| crystal | symmetry | theory | result |
|---|---|---|---|
| YAl₂GaN₄ | I4/mmm, #139 | r2SCAN meta-GGA | conventional cell volume 169.0 Å³; number of atoms in the cell 16 |
| MgS₂ | Pa-3, #205 | SevenNet-0 (machine-learned potential) | conventional cell volume (Z = 4) 235.8 Å³ |